DFT results

Q: What does r²SCAN give for Hf2MnGa (#123)?
A: The Hf 5d PDOS per atom integrated over occupied states is 3.1, the centre of gravity of the occupied Hf 5d states with respect to the Fermi energy is -2.58 eV, the Mn 3d PDOS per atom integrated over occupied states is 5.9, the centre of gravity of the occupied Mn 3d states with respect to the Fermi energy is -1.76 eV, the Ga 4s PDOS per atom integrated over occupied states is 1.1 and the centre of gravity of the occupied Ga 4s states with respect to the Fermi energy is -7.46 eV.

Task: estimate the r²SCAN+rVV10 shifted to the HSE06 gap result for CsSr2Cl5 (#71).
Answer: static refractive index n(0) 1.67, ε_inf 2.78, real refractive index (589 nm) 1.69, long-wavelength birefringence 0.012, birefringence at a wavelength of 589 nm 0.013 and Abbe number 50

Task: estimate the r²SCAN result for ScVFe4 (#216).
Answer: ε1 at 633 nm -9.7 and imaginary part of the relative permittivity at 633 nm 24

Task: estimate the DD-r²SCANH with spin-orbit coupling result for SrBe3O4 (#190).
Answer: calculated band gap Eg 7.4 eV